First-principles data

With r2SCAN+rVV10 shifted to the HSE06 gap, we obtain for CsRbNaAs in P-3m1 a calculated onset above band gap of 0.27 eV, an onset of direct absorption at 10 per μm of 1.88 eV, a direct absorption at 589 nm of 30 per μm and an efficiency of an ideal solar cell 0.5 μm thick by direct absorption of 22.4 %.

With r2SCAN+rVV10 shifted to the HSE06 gap, we obtain for Tl2Sc2PaS6 in C2/m a calculated onset above band gap of 0.02 eV, an onset of direct absorption at 10 per μm of 1.81 eV, a direct absorption at 589 nm of 2.2 per μm and an efficiency of an ideal solar cell 0.5 μm thick by direct absorption of 26.2 %.

Calculations on SrYON in Pbcm with r2SCAN shifted to the HSE06 gap yield a calculated onset above band gap of 0.20 eV, an onset of direct absorption at 10 per μm of 3.41 eV, a direct absorption at 589 nm of 0.00 per μm and an efficiency of an ideal solar cell 0.5 μm thick by direct absorption of 12.1 %.

With r2SCAN+U shifted to the HSE06 gap, we obtain for V3O5F in P-1 a calculated onset above band gap of 0.10 eV, an onset of direct absorption at 10 per μm of 1.95 eV, a direct absorption at 589 nm of 21 per μm and an efficiency of an ideal solar cell 0.5 μm thick by direct absorption of 25.3 %.

Calculations on RhSbO4 in I41md with r2SCAN shifted to the HSE06 gap yield a calculated onset above band gap of 0.65 eV, an onset of direct absorption at 10 per μm of 3.10 eV, a direct absorption at 589 nm of 0.00 per μm and an efficiency of an ideal solar cell 0.5 μm thick by direct absorption of 7.7 %.

Calculations on Cs2Y2UTe6 in C2/m with r2SCAN+rVV10 shifted to the HSE06 gap yield a calculated onset above band gap of 0.60 eV, an onset of direct absorption at 10 per μm of 2.58 eV, a direct absorption at 589 nm of 0.14 per μm and an efficiency of an ideal solar cell 0.5 μm thick by direct absorption of 14.2 %.

With r2SCAN shifted to the HSE06 gap, we obtain for Ba2CuZnO4 in P4/mmm a calculated onset above band gap of 0.40 eV, an onset of direct absorption at 10 per μm of 2.62 eV, a direct absorption at 589 nm of 0.00 per μm and an efficiency of an ideal solar cell 0.5 μm thick by direct absorption of 8.4 %.

With r2SCAN+rVV10 shifted to the HSE06 gap, we obtain for Rb2Tm2PuS6 in C2/m (remark: 4f levels left out) a calculated onset above band gap of 0.10 eV, an onset of direct absorption at 10 per μm of 3.17 eV, a direct absorption at 589 nm of 0.00 per μm and an efficiency of an ideal solar cell 0.5 μm thick by direct absorption of 12.9 %.